First-principles data

Sb₅Se₅S₂ [C2/m]; r²SCAN+rVV10, from the Fermi surface; mean plasma frequency 2.84 eV
Rh₄GaGe₃ [R3]; r²SCAN+rVV10, from the Fermi surface; mean plasma frequency 2.99 eV
SrCu₄As₃ [P4/mmm]; r²SCAN, from the Fermi surface; mean plasma frequency 3.86 eV
AgHgZn [I4mm]; r²SCAN+rVV10, from the Fermi surface; mean plasma frequency 8.10 eV
Hf₃NbC₄ [Pm-3m]; r²SCAN, from the Fermi surface; mean plasma frequency 5.14 eV
Tm11S14 [C2/m]; r²SCAN, from the Fermi surface; mean plasma frequency 2.78 eV
Ta2Cr2C3 [C2/m]; r²SCAN, from the Fermi surface; mean plasma frequency 2.42 eV
CaHgSn [P6₃mc]; r²SCAN+rVV10, from the Fermi surface; mean plasma frequency 1.61 eV